r²SCAN predicts that Sr2YBiSe5 (C2/m) has a V/N of 31.8 Å³ per atom. r²SCAN gives C2 Ga1 Nb4 (R-3m, No. 166) a volume-specific absorption cross-section σ$_{abs}$/V of a small sphere in H₂O (400–700 nm) of 12 μm²/μm³ and a volume-specific absorption cross-section σ$_{abs}$/V of a small sphere in H₂O (700–1350 nm) of 5.0 μm²/μm³.